compound; symmetry; method; result
NaCl-type SnSe; -; r2SCAN+rVV10; "solar energy absorption of an opaque layer 41 %; luminous transmittance T_lum for a 10 nm thin film 9 %; avg. Im ε_inter for λ from 800 to 2500 nm 23"
ZnC; P63/mmc; r2SCAN+rVV10; "solar energy absorption of an opaque layer 47 %; luminous transmittance T_lum for a 10 nm thin film 62 %; width of the energy range where the principal components of Re ε differ in sign 1.42 eV; avg. Im ε_inter for λ from 800 to 2500 nm 9.5"